First-principles data

We ran DFT (r2SCAN) on La3SmN4 (P2/c) and found that its unit cell volume is 288.2 Å³ and its number of atoms in the cell is 16.